Computed values

Q: What does r²SCAN give for alpha-cupric pyrophosphate [C2/c, monoclinic]?
A: The NN P–O separation is 1.50 angstrom and the NN Cu–O separation is 1.91 angstrom.

Task: estimate the r²SCAN result for VCrCo2 [P4/mmm].
Answer: NN Cr–Co separation 2.48 angstrom and NN V–Co separation 2.48 angstrom

Task: estimate the r²SCAN result for Fe2Ni9Zn intermetallic [P4/mmm, tetragonal].
Answer: NN Fe–Ni separation 2.45 angstrom, nearest-neighbour spacing d(Ni–Ni) 2.47 angstrom and NN Ni–Zn separation 2.49 angstrom

Q: What does r²SCAN give for In4GeS3 [I4/mmm, tetragonal]?
A: The NN In–Ge separation is 2.77 angstrom and the NN In–S separation is 2.80 angstrom.

Task: estimate the r²SCAN result for Ag3Sn4 intermetallic [C2/m, monoclinic].
Answer: nearest-neighbour spacing d(Ag–Ag) 2.77 angstrom and NN Ag–Sn separation 2.83 angstrom

Task: estimate the r²SCAN result for CuAu14Al [Amm2].
Answer: NN Au–Al separation 2.70 angstrom, NN Cu–Au separation 2.71 angstrom and nearest-neighbour spacing d(Au–Au) 2.84 angstrom

Task: estimate the r²SCAN result for Mg8Ir2Zn intermetallic [C2/m, monoclinic].
Answer: NN Mg–Ir separation 2.66 angstrom and NN Mg–Zn separation 2.81 angstrom

Task: estimate the r²SCAN result for the titanium indium nitride Ti2InN [R3m, rhombohedral].
Answer: NN Ti–N separation 2.08 angstrom and NN Ti–In separation 2.98 angstrom